Simulation summary

monoclinic HfO2 (No. 14), V_O–V_O complex by r2SCAN -> lowest energy found relative to the nearest pair (charge +4, 3.95 Å apart) -0.35 eV, lowest energy found relative to the nearest pair (charge +4, 3.99 Å apart) -0.52 eV, lowest energy found relative to the nearest pair (charge +4, 4.76 Å apart) -0.21 eV, lowest energy found relative to the nearest pair (charge +4, 4.99 Å apart) 0.06 eV
monoclinic ZrO2, Al_Zr–V_O complex by r2SCAN -> lowest energy found relative to the nearest pair (charge +1, 4.91 Å apart) 0.73 eV, lowest energy found relative to the nearest pair (charge +1, 5.02 Å apart) 0.83 eV
CuAu-type In0.5Ga0.5As, S_As–V_In complex, chemically ordered alloy by r2SCAN -> lowest energy found relative to the nearest pair (charge -2, 4.8 Å apart) 0.45 eV, lowest energy found relative to the nearest pair (charge -2, 4.91 Å apart) 0.48 eV
β-Ga2O3 (No. 12), Li_Ga–Zn_Ga complex by r2SCAN -> lowest energy found relative to the nearest pair (charge -3, 4.47 Å apart) -0.18 eV
4H-SiC (No. 186), Sc_Si–Si_C complex by r2SCAN -> lowest energy found relative to the nearest pair (charge -1, 3.15 Å apart) -1.02 eV, lowest energy found relative to the nearest pair (charge -1, 3.61 Å apart) -0.45 eV, lowest energy found relative to the nearest pair (charge -1, 4.4 Å apart) -0.22 eV
2H-WS2 (No. 194), O_S–Re_W complex by r2SCAN -> lowest energy found relative to the nearest pair (charge +1, 3.96 Å apart) -0.22 eV, lowest energy found relative to the nearest pair (charge +1, 4.6 Å apart) -0.25 eV, lowest energy found relative to the nearest pair (charge +1, 5.06 Å apart) -0.23 eV
ZnTe (F-43m), Cl on Te's site next to Cl on Te's site by r2SCAN -> lowest energy found relative to the nearest pair (charge +2, 6.11 Å apart) -0.02 eV
2H-MoS2, O_S–V_S complex by r2SCAN -> lowest energy found relative to the nearest pair (charge 0, 4.44 Å apart) 0.18 eV, lowest energy found relative to the nearest pair (charge 0, 4.77 Å apart) 0.10 eV